* Ca₄SbPO [I4mm]: r2SCAN meta-GGA r.m.s. amplitude of thermal vibration of Ca along the c-axis at T = 298 K 0.105 Å, Ca RMS displacement ⊥ c at 298 K 0.109 Å, r.m.s. amplitude of thermal vibration of Sb along the c-axis at T = 298 K 0.079 Å, Sb RMS displacement ⊥ c at 298 K 0.091 Å, r.m.s. amplitude of thermal vibration of P along the c-axis at T = 298 K 0.086 Å, P RMS displacement ⊥ c at 298 K 0.101 Å
* ZnBa₂Sb₂ [Ibam]: HSEsol negative of the reaction energy for O₂ uptake 6.78 eV per molecule
* Sn₃ScCa₄ [I4/mcm]: r2SCAN meta-GGA number of electrons in occupied 3d states per Sc atom 1.7, barycentre of the filled part of the Sc 3d band referenced to the Fermi energy -1.57 eV, number of electrons in occupied 5s states per Sn atom 1.6, barycentre of the filled part of the Sn 5s band referenced to the Fermi energy -7.12 eV, number of electrons in occupied 5p states per Sn atom 4.1, barycentre of the filled part of the Sn 5p band referenced to the Fermi energy -1.69 eV
* AlCuNi₄ [P1̄]: r2SCAN meta-GGA saturation magnetisation μ_0M_s 0.19 T, spin polarization ratio at the Fermi level -38 %
* AgYBaTe₃ [Cmcm], N dopant on a Te site, on the 4c site with fractional coordinates (0, 0.08, 0.25): DD-RSH-CAM transition level ε(0/-1) measured from the VBM 0.02 eV, transition level ε(0/-1) measured down from the CBM 1.50 eV
* ZnIrTaO6 [P42nm], at 600 K: r2SCAN meta-GGA frequency at 50% cumulative lattice thermal conductivity for 100 nm grains 66 1/cm, frequency at 90% cumulative lattice thermal conductivity for 100 nm grains 230 1/cm
* monoclinic La₂Si₂O₇ (001) on top of tetragonal LaCuOS (001): r²SCAN+rVV10 W_sep 1.02 J m-2, minimum interfacial distance 1.89 Å, potential step due to the interface dipole -0.93 eV
* B₂NP [I4̄2d], +1% uniaxial deformation along [100]: M06-SX calculated min. direct gap 3.286 eV
* In₅CrCa [P4/mmm]: r2SCAN meta-GGA saturation magnetisation μ_0M_s 0.24 T, spin polarization ratio at the Fermi level -2 %
* Sn₇Cs₈TeI₈O₄₈ [C2]: r2SCAN meta-GGA ΔEf -1.11 eV per atom
* ZnNi₂Hf₂ [P4/mbm]: r2SCAN meta-GGA ΔEf -0.44 eV per atom
* Ti3Au [P4/mmm], +2% biaxial strain in the (001) plane, other dimensions held: PET-OMAD-S (machine-learned potential) energy difference ΔE with respect to the unstrained lattice 9.192 meV per atom, avg. in-plane stress (+ = tension) 4.320 GPa
* TiPdIn [P63/mmc], (10-10) surface, 12.0 Å film: DFT (PBEsol) work function 4.85 eV
* zinc selenite [Pnma], Co dopant on a Zn site: r²SCAN with HSE06 band edges transition level ε(+2/+1) measured from the VBM 0.36 eV, transition level ε(+2/+1) measured down from the CBM 4.81 eV, transition level ε(+1/0) measured from the VBM 1.07 eV, transition level ε(+1/0) measured down from the CBM 4.10 eV, transition level ε(0/-1) measured from the VBM 3.80 eV, transition level ε(0/-1) measured down from the CBM 1.37 eV
* Al₂CuSi₂O₇F₂ [Pnma]: r2SCAN meta-GGA per-axis rms displacement of Cu atoms from equilibrium at 298 K 0.072 Å, per-axis rms displacement of Al atoms from equilibrium at 298 K 0.059 Å, per-axis rms displacement of Si atoms from equilibrium at 298 K 0.055 Å, per-axis rms displacement of O atoms from equilibrium at 298 K 0.070 Å, per-axis rms displacement of F atoms from equilibrium at 298 K 0.082 Å
* Mg₂Sr₂P₃ [C2/m]: r²SCAN with spin–orbit coupling (remark: The undoped crystal's own electrons and holes change the coefficient by 10 μV/K or more up to 10¹⁹ per cm³ at 900 K, and the second set's often at heavier doping and lower temperature too. Those values hang on the gap, and on giving electrons and holes the same relaxation time. r2SCAN usually makes a gap too narrow. HSE06 gives these bands a gap of 1.10 eV) largest principal value of the undoped σ/τ tensor at 600 K 0.0093 ×10¹⁸ per Ω m s, largest principal value of the undoped σ/τ tensor at 900 K 0.18 ×10¹⁸ per Ω m s, second-highest principal conductivity over scattering time at 600 K without doping 0.0028 ×10¹⁸ per Ω m s, second-highest principal conductivity over scattering time at 900 K without doping 0.050 ×10¹⁸ per Ω m s, relaxation-time-normalized conductivity at 600 K (undoped, third-highest principal value) 0.00084 ×10¹⁸ per Ω m s, relaxation-time-normalized conductivity at 900 K (undoped, third-highest principal value) 0.014 ×10¹⁸ per Ω m s
* Sn₂Nb₃ScC₂ [P3m1]: r2SCAN meta-GGA average Bader charge of Sc 1.56 e, average Bader charge of Nb 1.29 e, average Bader charge of Sn -0.76 e, average Bader charge of C -1.95 e
* RbGeNbS₅ [P1̄]: r²SCAN+rVV10 electron mass 4° off the a-axis 0.21 m_e, electron effective mass at 17° from the normal to the ac plane 1.4 m_e
* moissanite-6H (silicon carbide), under biaxial strain of -1% in the (101̄0) plane: r2SCAN meta-GGA static relative permittivity 9.9 [experimental value: unstrained SiC (6H, P63mc): static permittivity 9.7 (298 K)]
* Ti4PSe5 [C2/m]: r2SCAN meta-GGA elastic constant C11 148 GPa, elastic constant C12 30.8 GPa, elastic constant C13 21.5 GPa, elastic constant C22 159 GPa, elastic constant C23 46.0 GPa, elastic constant C33 124 GPa
* MnMo₆V₅ [Immm]: r2SCAN meta-GGA saturation magnetisation μ_0M_s 0.030 T, spin polarization ratio at the Fermi level 4 %
* CeNi4Si [Cmmm]: r2SCAN meta-GGA hyperbolic window width 0.00 eV, interband ε2 averaged over 800–2500 nm 51
* ZnTi₂B₂ [Cmmm]: r2SCAN meta-GGA PDOS(EF) of titanium 3d orbitals per eV per atom of Ti 0.57, PDOS(EF) of zinc 3d orbitals per eV per atom of Zn 0.015, PDOS(EF) of boron 2p orbitals per eV per atom of B 0.082
* C₂H₃InO₅ [I4̄2d]: r²SCAN+rVV10 shifted to the HSE06 gap ordinary refractive index at 589 nm 1.62, c-axis refractive index at 589 nm 1.69